Simulation summary

Q: What does r²SCAN give for cubic CoBe₄Ga (space group No. 216)?
A: The electron population outside the atomic regions per formula unit is 4.07.